DFT results

r²SCAN predicts that Fe₁₃Ge₂ [P1̄] has an energy above hull (E_hull) of 11 meV per atom, a cohesive energy of the solid of 4.61 eV atom⁻¹, a DOS at EF of 0.51 per eV per atom, an unenhanced Sommerfeld coefficient γ of 17.8 mJ/(mol K²) and a ρ of 8.07 g/cm3.